Simulation summary

We ran DFT (r2SCAN) on Pt2AgAu9 (space group P4/mmm) and found that its E above hull is 20 meV atom⁻¹, its cohesive energy (E_coh) is 3.75 eV/atom, its total DOS at the Fermi energy is 0.36 per eV per atom, its unenhanced Sommerfeld coefficient γ is 10.3 mJ/(mol K²), its crystal density is 18.39 g/cm³ and its formation energy with SOC is 0.000 eV/atom.
When CuGeS3 (space group P21/m) is calculated with PBEsol+DMFT, the electronic specific heat coefficient is 3.175 mJ/(mol K²).
We ran r²SCAN+rVV10 on Si0.8Mg0.2O0.26N1.03 glass (remark: a learned potential made the glass) and found that its vibrational entropy S_vib at 300 K is 1.37 k_B per atom and its E_ZPE is 105 meV atom⁻¹.
When MgZn3O4 (space group Pmn21) is calculated with DFT (r2SCAN), the constant-volume heat capacity at 50 K is 26.4 J/(mol K), the constant-volume heat capacity at 100 K is 64.8 J/(mol K), the constant-volume heat capacity at 200 K is 123.2 J/(mol K), the constant-volume heat capacity at 298 K is 156.0 J/(mol K), the constant-volume heat capacity at 600 K is 186.4 J/(mol K) and the constant-volume heat capacity at 1000 K is 194.4 J/(mol K).
We ran DFT (r2SCAN) on YPd2Bi (space group Fm-3m) and found that its E above hull is 107 meV atom⁻¹, its cohesive energy (E_coh) is 4.41 eV/atom, its total DOS at the Fermi energy is 0.27 per eV per atom, its unenhanced Sommerfeld coefficient γ is 2.56 mJ/(mol K²), its crystal density is 10.36 g/cm³ and its formation energy with SOC is -0.720 eV/atom.
When Sc2Ru5InB2 (space group P4/mbm) is calculated with DFT (r2SCAN), the E above hull is 28 meV atom⁻¹, the cohesive energy (E_coh) is 5.93 eV/atom, the total DOS at the Fermi energy is 0.78 per eV per atom, the unenhanced Sommerfeld coefficient γ is 18.4 mJ/(mol K²) and the crystal density is 8.80 g/cm³.
When Mg3InN (space group Pm-3m) is calculated with DFT (r2SCAN), the E above hull is 99 meV atom⁻¹, the cohesive energy (E_coh) is 2.89 eV/atom, the total DOS at the Fermi energy is 0.26 per eV per atom, the unenhanced Sommerfeld coefficient γ is 3.05 mJ/(mol K²) and the crystal density is 4.04 g/cm³.
When Cu2RhF6 (space group Pnnm) is calculated with DFT (r2SCAN), the phonon entropy at 50 K is 21.6 J/(mol K), the phonon entropy at 100 K is 70.2 J/(mol K), the phonon entropy at 200 K is 162.9 J/(mol K), the phonon entropy at 298 K is 234.9 J/(mol K), the phonon entropy at 600 K is 378.9 J/(mol K) and the phonon entropy at 1000 K is 490.5 J/(mol K).
We ran DFT (PBEsol) on Mg3AlB8 (space group P6/mmm) and found that its lowest Γ-point phonon frequency excluding acoustic modes (imaginary reported as negative) is 113.3 1/cm, its mean coefficient of linear thermal expansion at T = 300 K is 8.742 ×10⁻⁶ K⁻¹, its Grüneisen coefficient at a temperature of 300 K is 1.424, its isobaric heat capacity at 300 K is 195.8 J/(mol K) and its entropy (298.15 K) is 150.4 J/(mol K).
We ran PBEsol+DMFT on V6N (space group P-31m) and found that its electronic specific heat coefficient is 30.205 mJ/(mol K²).
We ran DFT (r2SCAN) on Cu2RhGa (space group P4/mmm) and found that its E above hull is 33 meV atom⁻¹, its cohesive energy (E_coh) is 4.35 eV/atom, its total DOS at the Fermi energy is 0.20 per eV per atom, its unenhanced Sommerfeld coefficient γ is 1.92 mJ/(mol K²) and its crystal density is 9.84 g/cm³.
We ran DFT (r2SCAN) on Li2AgSbS4 (space group I-4) and found that its constant-volume heat capacity at 50 K is 53.6 J/(mol K), its constant-volume heat capacity at 100 K is 100.8 J/(mol K), its constant-volume heat capacity at 200 K is 157.6 J/(mol K), its constant-volume heat capacity at 298 K is 177.6 J/(mol K), its constant-volume heat capacity at 600 K is 193.6 J/(mol K) and its constant-volume heat capacity at 1000 K is 197.6 J/(mol K).